We ran MACE-MPA-0 (machine-learned potential) on CsNaCd2P2 [P4mm] and found that its unit cell volume is 173.3 Å³ and its number of formula units Z is 1.

When PtAu [P-3m1] is calculated with EAM (force field), the cell volume V is 64.66 Å³ and the number of atoms in the cell is 4.

We ran DFT-PBEsol on Pt8Cu [I4/mmm] and found that its conventional cell volume (Z = 2) is 262.9 Å³.

We ran vdW-DF-cx on Ag7Si [Fm-3m] and found that its volume of the unit cell is 535.3 Å³ and its number of atoms in the cell is 32.

When alane [R-3c] is calculated with HSE06+D3, the cell volume (hexagonal axes, 24 atoms) is 185.8 Å³ and the volume per atom is 7.740 Å³.

When Sc2Ni3Sn2 [R3m] is calculated with DFT-r2SCAN, the conventional cell volume (hexagonal axes, Z = 3) is 351.1 Å³.

When NaSb2 [C2/m] is calculated with r²SCAN+rVV10, the conventional cell volume is 366.1 Å³, the number of formula units Z is 4 and the volume per atom is 30.51 Å³.

When V2Mo3O14 [Pna21] is calculated with r²SCAN+U, the unit cell volume (Z = 4) is 1075 Å³.

When TaWMoRu [F-43m] is calculated with DFT-PBEsol, the volume of the conventional unit cell (Z = 4) is 247.0 Å³ and the volume per atom is 15.44 Å³.

We ran rev-vdW-DF2 on Sn2GeSi [R3m] and found that its unit cell volume (hexagonal axes) is 343.7 Å³ and its number of formula units Z is 3.

When LaPb2TaO6 [Fm-3m] is calculated with DFT-r2SCAN, the cell volume (40 atoms) is 640.4 Å³.

We ran PBE+D3(BJ) on LiMgSb [P4/nmm] and found that its cell volume (6 atoms) is 122.8 Å³.

When Li2CaMgBr4Cl2 [P1] is calculated with PET-MAD-S 1.6+D3(BJ) (machine-learned potential), the unit-cell volume is 240.9 Å³ and the number of formula units Z is 1.

When L10 VPt is calculated with DFT (LDA), the volume of the unit cell (Z = 1) is 26.94 Å³.

When TaPt2Si3 [Pmc2_1] is calculated with PET-OMat-S (machine-learned potential), the conventional cell volume (Z = 2) is 186.6 Å³.

We ran mBEEF on ordered KNaSe0.5Te0.5 [P4mm] and found that its unit cell volume is 190.7 Å³ and its number of atoms in the cell is 6.